{"formula": "MoO₆Sc₂(110) surface", "sg": "P4₂/mnm, tetragonal", "xc": "the study of adsorption in HSE06+D4 (starting from r²SCAN's structures)", "adsorption energy of H by HSE06+D4 [eV]": -0.57}